DFT results

According to r2SCAN, a (10-10) slab of scandium copper silicide ScCuSi (#189) (top layer Sc, then Si) has an isotropic part of the surface stress tensor (positive for tension) of 1.6 N/m. According to r2SCAN+rVV10, GeAsTe₃(10-13) surface (#162) (top layer Te, then Te, a half-occupied layer of Ge, Te, As, Te and Te) has an isotropic part of the surface stress tensor (positive for tension) of 0.1 N/m. According to r2SCAN, a (0001) slab of hafnium sulfide Hf₅S₈ (#166) (top layer a half-occupied layer of Hf, then 4 S) has an isotropic part of the surface stress tensor (positive for tension) of -0.7 N/m. According to r2SCAN, a (10-10) slab of lithium copper arsenide Li₂CuAs (#194) (top layer a half-occupied layer of Cu, then Li₂As) has an isotropic part of the surface stress tensor (positive for tension) of -0.1 N/m.